First-principles data

formula  symmetry  system  theory  remark  result  observed
Sr2TlTaO6  Fm-3m  -  PET-MAD-S 1.6 (machine-learned potential)  -  lowest ω_opt(Γ) (< 0 if imaginary) -194.6 cm^-1  -
intermetallic Mo3Rh2Pt  P-6m2, no. 187  -  vdW-DF3-opt2  -  lowest ω_opt(Γ) (< 0 if imaginary) 69.45 cm^-1  -
Zn2SbBr  P-4m2, no. 115  -  PET-OMAD-S (machine-learned potential)  -  lowest ω_opt(Γ) (< 0 if imaginary) 42.45 cm^-1  -
Mo2SiGe  P2/m  -  PET-OMAD-S (machine-learned potential)  -  lowest ω_opt(Γ) (< 0 if imaginary) -148.8 cm^-1  -
Na3VS3Se  R3m  on the lattice of Ag3VS3Se  GGA-PBEsol  -  lowest ω_opt(Γ) (< 0 if imaginary) -123.4 cm^-1  -
Li4HCl2Br  P2/m, no. 10  -  PET-OMAD-S+D3(BJ) (machine-learned potential)  -  lowest ω_opt(Γ) (< 0 if imaginary) 36.39 cm^-1  -
triclinic CaGe2O5  -  -2% (100) biaxial strain  HSE  -  lowest ω_opt(Γ) (< 0 if imaginary) 95.17 cm^-1  -
strontium lanthanum lead oxide (SrLa2PbO6)  R-3, no. 148  with the lattice vectors of SrLa2SnO6  GGA-PBEsol  -  lowest ω_opt(Γ) (< 0 if imaginary) 112.3 cm^-1; average high-frequency dielectric constant 4.716; long-wavelength index of refraction (isotropic average) 2.172; birefringence Δn (ne − no) -0.078  -
In3GaNAs3  Amm2, no. 38  -  r²SCAN  -  lowest ω_opt(Γ) (< 0 if imaginary) -102.0 cm^-1  -
lead tin telluride (Pb3SnTe4)  R-3m, no. 166  -  PET-OMAD-S (machine-learned potential)  -  lowest ω_opt(Γ) (< 0 if imaginary) 38.96 cm^-1  -
palladium silver oxide (PdAgO2)  Pmmm, no. 47  -1% (001) biaxial strain  GGA-PBEsol  -  lowest ω_opt(Γ) (< 0 if imaginary) 113.9 cm^-1  -
intermetallic TiPd2Zn  I4/mmm, no. 139  -  GGA-PBEsol  -  lowest ω_opt(Γ) (< 0 if imaginary) 127.8 cm^-1  -
Zn2SiO4-III  Pnma, no. 62  +1% (010) biaxial strain  GGA-PBEsol  -  lowest ω_opt(Γ) (< 0 if imaginary) 66.38 cm^-1; average high-frequency dielectric constant 3.227; long-wavelength index of refraction (isotropic average) 1.796  unstrained Zn2SiO4 (willemite, R-3): refractive index 1.691 (at 589 nm)
Si6CSn2Ge3  C2, no. 5  -  SevenNet-0 (machine-learned potential)  -  lowest ω_opt(Γ) (< 0 if imaginary) 68.76 cm^-1  -
WTi2SiC4  P3m1, no. 156  -  GGA-PBEsol  -  lowest ω_opt(Γ) (< 0 if imaginary) 88.37 cm^-1  -
europium carbide (EuC2)  I4/mmm, no. 139  -  HSE12  -  lowest ω_opt(Γ) (< 0 if imaginary) 181.8 cm^-1  -
MgZn4SSe4  R3m, no. 160  -  PET-OMAD-S (machine-learned potential)  -  lowest ω_opt(Γ) (< 0 if imaginary) 33.24 cm^-1  -
Cd2SeTe  P3m1, no. 156  -  GGA-PBEsol  -  lowest ω_opt(Γ) (< 0 if imaginary) 19.01 cm^-1; κl,avg (300 K) 3.350 W/(m K); κL (⊥ c, 300 K) 3.527 W/(m K); κl,avg (300 K, no isotope scattering) 3.391 W/(m K)  -
rock-salt YN  -  shear strain of +3.6% between the [001] and [110] directions  rVV10  -  lowest ω_opt(Γ) (< 0 if imaginary) 174.8 cm^-1  -
magnesium cadmium tin selenide (Mg2CdSnSe4)  Pmm2, no. 25  -  GGA-PBEsol  -  lowest ω_opt(Γ) (< 0 if imaginary) 49.53 cm^-1  -
lanthanum aluminum silicide (LaAlSi)  P-6m2, no. 187  with the lattice vectors of LaAlGe  HISS  -  lowest ω_opt(Γ) (< 0 if imaginary) 92.08 cm^-1  -
Na2BeGeSe3S  P1, no. 1  +0.75% (001) biaxial strain  r²SCAN  -  lowest ω_opt(Γ) (< 0 if imaginary) 68.76 cm^-1; average high-frequency dielectric constant 5.031; long-wavelength index of refraction (isotropic average) 2.243  -
Mg2Zn2S3Se  Pm, no. 6  uniaxial [010] strain of +1.6%  r²SCAN  -  lowest ω_opt(Γ) (< 0 if imaginary) 67.86 cm^-1; average high-frequency dielectric constant 4.703; long-wavelength index of refraction (isotropic average) 2.168  -
Au5Zn4Ge  P4/mmm  -  r²SCAN  -  lowest ω_opt(Γ) (< 0 if imaginary) 27.74 cm^-1  -
intermetallic LaCu2Sn3  P6/mmm, no. 191  with the lattice vectors of LaCu2Ga3  DFT-LDA  -  lowest ω_opt(Γ) (< 0 if imaginary) -77.15 cm^-1  -
Hf2GeAs3  P-4m2, no. 115  -  GGA-PBEsol  -  lowest ω_opt(Γ) (< 0 if imaginary) 69.14 cm^-1; phonon contribution to the basal-plane electrical resistivity at room temperature 24.33 μΩ-cm; phonon resistivity ρph parallel to c at room temperature 106.7 μΩ-cm; EPC constant λ 0.566; average distance an electron travels between collisions at room temperature 6.397 nm  -
Mo6RuAl  Pm-3  -  GGA-PBEsol  -  lowest ω_opt(Γ) (< 0 if imaginary) 123.8 cm^-1  -
SrZnC2O6  R-3  +0.75% biaxial strain in the (10-10) plane  GGA-PBEsol  -  lowest ω_opt(Γ) (< 0 if imaginary) 85.24 cm^-1; average high-frequency dielectric constant 3.047; long-wavelength index of refraction (isotropic average) 1.746  -
XeCl2  I4/mmm, no. 139  -  SevenNet-0+D3(BJ) (machine-learned potential)  doubtful: it relaxed to a cell whose proportions differ from the given one's by over 8%  lowest ω_opt(Γ) (< 0 if imaginary) 66.84 cm^-1  -
GaBAs2  R3m, no. 160  -  AM05  -  lowest ω_opt(Γ) (< 0 if imaginary) 83.26 cm^-1  -
intermetallic Cu10InSn  C2/m, no. 12  -  GGA-PBEsol  -  lowest ω_opt(Γ) (< 0 if imaginary) 49.01 cm^-1  -
γ-TiAl  P4/mmm  -2% uniaxial strain along [001]  GGA-PBEsol  -  lowest ω_opt(Γ) (< 0 if imaginary) 281.2 cm^-1  -